Formula & Symmetry & Theory & Result \\
\hline
hexagonal SrCuSi & P6$_{3}$/mmc & PET-OMat-S (machine-learned potential) & unit cell volume 136.9 Å³; number of atoms in the cell 6 \\
WCr3 & Fm-3m & DFT-PBEsol & unit cell volume (16 atoms) 197.9 Å³; volume per atom 12.37 Å³ \\
cubic CuAg$_{3}$Cl$_{4}$ & P$\bar{4}$3m & DFT-PBE & unit cell volume 204.2 Å³; number of atoms in the cell 8 \\
triclinic NbOF & P$\bar{1}$ & DFT (r2SCAN) & unit cell volume 270.7 Å³; number of atoms in the cell 18; volume per atom 15.04 Å³ \\